Computed values

## Y2In on Si(111)
DFT (r2SCAN) results
interface energy E_int: -0.22 J m⁻²

## Ca₂Au₄ZnGe₃ (P-4m2, #115)
DFT (r2SCAN) results
absolute value of eQV_zz/h at the zinc nucleus: 1.78 MHz
frequency of the uppermost Zn NQR line: 0.535 MHz

## BaCd₂AsP (P3m1, #156)
r2SCAN+rVV10 results
conduction-band effective mass: 0.17 m₀

## FeB₂ (Pnma, #62)
DFT (r2SCAN) results
Fe a-axis RMS displacement at 298 K: 0.042 Å
b-axis RMS displacement of Fe at 298 K: 0.042 Å
root mean square atomic displacement (Fe, ∥ c, 298 K): 0.042 Å
B a-axis RMS displacement at 298 K: 0.064 Å
b-axis RMS displacement of B at 298 K: 0.057 Å
root mean square atomic displacement (B, ∥ c, 298 K): 0.068 Å

## ordered Zr₀.₇₅Ti₀.₂₅ (Imm2, #44)
DFT (r2SCAN) results
PDOS(EF) of zirconium 4d orbitals per eV per atom of Zr: 0.79
PDOS(EF) of titanium 3d orbitals per eV per atom of Ti: 0.98

## PtTiTe₃S (P3m1, #156)
r2SCAN+SOC results
density of electronic states g(E) within roughly 0.2 eV on either side of the Fermi level: 0.559 states/eV per atom
highest spin moment of any atom: 0.278 μ_B
largest magnitude of the atomic orbital moment μL: 0.006 μ_B

## GdScO₂ (R-3m, #166), pressure: 12 GPa
hybrid DFT (HSE06) results
average volume per atom: 15.9 Å^3/atom

## LaB₆ (111) covered by Sr (001)
r2SCAN+rVV10 results
ideal work of separation: 1.17 J m⁻²
work of adhesion (capped at twice the metal surface energy): 0.84 J m⁻²
angle of contact: 0 degrees
film–substrate separation: 2.31 Å